Calculated properties

Task: estimate the r2SCAN+U result for Cu₄OF₆ (space group P4₂/nmc, No. 137).
Answer: convex hull distance ΔE_hull 43 meV atom⁻¹ and D_calc 5.47 g/cm3

Q: What does r²SCAN give for Zn₅Ba (space group P6/mmm, No. 191)?
A: The imaginary part of the interband dielectric function at 3 eV is 10 and the imaginary part of the interband dielectric function at 5 eV is 3.7.

Task: estimate the r²SCAN result for Mg2InB2 (space group P-6m2) (spin-orbit: if heavy).
Answer: ρ_ph(300 K) along the most conductive axis 6.23 μΩ cm, electrical resistivity anisotropy ratio (max/min) 5.53, phonon-limited resistivity at 77 K from the Ziman formula (r2SCAN, including any spin-orbit correction) 1.49 μΩ cm, temperature coefficient of the phonon-limited resistivity at 300 K (r2SCAN, with any spin-orbit correction) 0.385 % per K, electron Drude lifetime τ_D at T = 300 K from r2SCAN, with spin–orbit correction if any 17.9 fs and Drude plasma frequency from r2SCAN, SOC-corrected where applicable 5.65 eV

Q: What does DFT-LDA give for AlB2N3 (space group Imm2) (at 10 GPa)?
A: The volume is 7 Å³/atom.

Task: estimate the r²SCAN result for Ni₈MgSc₃ (space group R3m, No. 160).
Answer: stiffness matrix element C11 251 GPa, stiffness matrix element C12 110 GPa, stiffness matrix element C13 97.2 GPa, stiffness matrix element C33 262 GPa, stiffness matrix element C44 59.9 GPa and stiffness matrix element C14 -16.3 GPa

Q: What does r2SCAN with HSE06 band edges give for a vacancy on the indium sublattice in Ti₂In₂O₇ (space group C2/m, No. 12)?
A: The number of unpaired electrons in the +3 charge state is 0.00, the number of unpaired electrons in the +2 charge state is 1, the number of unpaired electrons in the +1 charge state is 0.00, the number of unpaired electrons in the 0 charge state is 1, the number of unpaired electrons in the -1 charge state is 0.00 and the number of unpaired electrons in the -2 charge state is 1.

Q: What does r²SCAN give for amorphous Si41H33C26 at 2.101 g/cm³ (remark: a learned potential made the glass)?
A: The dielectric constant κ (static) is 8.125.

Q: What does r²SCAN give for BaCuTe₂O₆ (space group C2/c, No. 15)?
A: The r.m.s. amplitude of vibration of tellurium parallel to the b axis at 298 K is 0.109 Å, the √⟨u_c²⟩ of Te at 298 K is 0.112 Å, the r.m.s. amplitude of vibration of oxygen parallel to the b axis at 298 K is 0.134 Å and the √⟨u_c²⟩ of O at 298 K is 0.131 Å.

Task: estimate the SevenNet-0 (machine-learned potential) result for ZnBa₃N₂O (space group P4/mmm, No. 123).
Answer: lowest optical phonon frequency at Γ (imaginary shown as negative) -50.97 1/cm

Q: What does r2SCAN + spin-orbit coupling give for TcK₂Br₅Cl (space group I4mm, No. 107)?
A: The m_L(Cl) with spins along the c direction is 0.000 Bohr magnetons and the Cl orbital magnetic moment (spin quantization axis along [1 1̄ 0]) is 0.003 Bohr magnetons.

Task: estimate the r²SCAN result for AlMg₂La₃ (space group P3̄m1, No. 164).
Answer: CIE L* 82, CIELAB a* (+ red, − green) -2, yellowness (b*) 0.00 and metric chroma C*_ab 2

Task: estimate the HSE06 + spin-orbit coupling result for electrons in ZnInGeAs3 (space group Cm).
Answer: Seebeck coefficient S at T = 900 K and doping concentration 1e+18 cm⁻³ -166 μV K⁻¹, Seebeck coefficient S at T = 900 K and doping concentration 1e+19 cm⁻³ -247 μV K⁻¹ and Seebeck coefficient S at T = 900 K and doping concentration 1e+20 cm⁻³ -154 μV K⁻¹

Task: estimate the OFR2 result for the (110) surface of CaZn2Al2 (space group P4/nmm) (6.2 Å film) (remark: doubtful).
Answer: D(E) averaged from about 0.2 eV below to about 0.2 eV above E_F 0.527 states/eV per atom

Q: What does r2SCAN+rVV10 give for C₁₆H₂₄CoN₆O₁₂ (space group P1̄, No. 2)?
A: The EFG V_zz (Co) is -14.1 ×10²¹ V/m², the asymmetry parameter of the electric field gradient at Co is 0.17, the Co quadrupolar coupling constant C_Q (absolute value) is 143 MHz and the highest Co NQR frequency is 30.6 MHz.

Task: estimate the r²SCAN result for LiSb₃O₈ (space group P2₁/c, No. 14).
Answer: convex hull distance ΔE_hull 0.0 meV atom⁻¹, cohesive energy (E_coh) 4.32 eV/atom, D_calc 6.11 g/cm3 and E_form (SOC) -1.646 eV/atom

Q: What does r²SCAN give for Ga₂Rh₄MgSc (space group P4/mmm, No. 123)?
A: The average Bader charge of Sc is 1.58 e, the average Bader charge of Mg is 1.60 e, the average Bader charge of Rh is -0.99 e and the average Bader charge of Ga is 0.39 e.

Q: What does r²SCAN give for Rh₂CoSc₅ (space group Pbam, No. 55)?
A: The number of electrons in occupied 3d states per Sc atom is 1.9, the Sc 3d-band center vs. E_F (occupied states) is -1.84 eV, the number of electrons in occupied 3d states per Co atom is 7.9, the Co 3d-band center vs. E_F (occupied states) is -1.90 eV, the number of electrons in occupied 4d states per Rh atom is 8.4 and the Rh 4d-band center vs. E_F (occupied states) is -2.70 eV.

Q: What does r²SCAN give for CuNiNb₂ (space group P4/mmm, No. 123)?
A: The bulk elastic modulus is 189 GPa.

Q: What does r2SCAN+rVV10 with HSE06 band edges give for the Rb₂TeCl₆(100)/Ba₂ZnBi₂(010) heterointerface?
A: The E_v(film) - E_v(substrate) is -3.36 eV and the E_c(film) - E_c(substrate) is -0.31 eV.

Task: estimate the HSE06 + spin-orbit coupling result for n-type conduction in WBi₂O₆ (space group P4₂/mnm, No. 136).
Answer: Seebeck coefficient S at T = 600 K and doping concentration 1e+18 cm⁻³ -576 μV K⁻¹, Seebeck coefficient S at T = 600 K and doping concentration 1e+19 cm⁻³ -379 μV K⁻¹, Seebeck coefficient S at T = 600 K and doping concentration 1e+20 cm⁻³ -193 μV K⁻¹ and Seebeck coefficient S at T = 600 K and doping concentration 1e+21 cm⁻³ -73 μV K⁻¹

Q: What does r2SCAN+rVV10 give for C₂₀H₃₂CdN₄O₆S₂ (space group P1̄, No. 2)?
A: The number of electrons in occupied 2p states per N atom is 3.8, the N 2p-band center vs. VBM (occupied states) is -4.60 eV, the number of electrons in occupied 1s states per H atom is 0.7, the H 1s-band center vs. VBM (occupied states) is -5.52 eV, the number of electrons in occupied 4d states per Cd atom is 10 and the Cd 4d-band center vs. VBM (occupied states) is -6.37 eV.

Task: estimate the r²SCAN result for Be2SnGeAs4 (space group I-4).
Answer: largest component of the Pockels tensor 1.48 pm/V, maximum electro-optic figure of merit n³r 57.6 pm/V and max. EO figure of merit n³r/ε_r (ε_r parallel to the field) 4.49 pm/V

Q: What does HSE give for W2AlGaS8 (space group Cm) (+4.5% shear strain between [010] and [100])?
A: The calculated electronic band gap is 0.5 eV.

Q: What does B3LYP give for YbB6 (space group Pm-3m)?
A: The a is 4.148 Å.
Experiment gives YbB6 (Pm-3m) a = 4.144 Å (CaB6 type).

Task: estimate the PET-OMat-S (machine-learned potential) result for AlPtMg₂ (space group P6₃/mmc, No. 194).
Answer: Voigt–Reuss–Hill shear modulus 51.09 GPa, VRH-averaged elastic modulus E 128.9 GPa, elastic modulus C11 178.2 GPa, elastic modulus C12 78.54 GPa, elastic modulus C13 44.29 GPa and elastic modulus C33 136.0 GPa

Q: What does r2SCAN + spin-orbit coupling give for electrons in BeTe (space group F-43m)?
A: The maximum power factor per unit relaxation time (PF/τ) at 300 K is 12 ×10¹⁰ W/(m K² s), the maximum power factor per unit relaxation time (PF/τ) at 600 K is 33 ×10¹⁰ W/(m K² s) and the maximum power factor per unit relaxation time (PF/τ) at 900 K is 66 ×10¹⁰ W/(m K² s).

Q: What does r2SCAN+rVV10 give for (C₄H₁₀N₂)(C₆H₆O₂) (space group P1̄, No. 2)?
A: The ratio of bulk to shear moduli (K/G) is 2.36, the P-wave velocity V_P is 4.34 km s⁻¹, the shear wave velocity is 2.26 km s⁻¹, the v_m is 2.52 km s⁻¹, the Debye temperature is 378 K and the minimum lattice thermal conductivity is 1.2 W/m-K.

Q: What does r2SCAN+rVV10 give for Au₃Sm₃Sb₄ (space group I4̄3d, No. 220) (remark: 4f levels left out)?
A: The convex hull distance ΔE_hull is 0.0 meV atom⁻¹, the D_calc is 10.32 g/cm3 and the E_form (SOC) is -0.997 eV/atom.

Q: What does r2SCAN+U shifted to the HSE06 gap give for Mn12O7F17 (space group P1)?
A: The refractive index in the long-wavelength limit is 2.02, the electronic dielectric constant is 4.07, the refractive index at 589 nm is 2.10, the long-wavelength birefringence is 0.603, the optical birefringence at 589 nm is 0.637 and the photon energy at which the direct absorption coefficient reaches 1 μm⁻¹ is 1.68 eV.

Task: estimate the r2SCAN+rVV10 result for MgK₂Br₆ (space group C2/m, No. 12).
Answer: imaginary part of the interband dielectric function at 0.5 eV 0.00, imaginary part of the interband dielectric function at 0.75 eV 0.03, imaginary part of the interband dielectric function at 1 eV 0.31, imaginary part of the interband dielectric function at 1.25 eV 0.20, imaginary part of the interband dielectric function at 1.5 eV 0.18 and imaginary part of the interband dielectric function at 2 eV 0.16

Q: What does r2SCAN+U give for MnIO₂ (space group R3̄m, No. 166)?
A: The average Bader charge of Mn is 1.64 e, the average Bader charge of I is 0.79 e and the average Bader charge of O is -1.21 e.

Task: estimate the r²SCAN result for Pt₂Fe (space group I4/mmm, No. 139).
Answer: volume 14 Å³/atom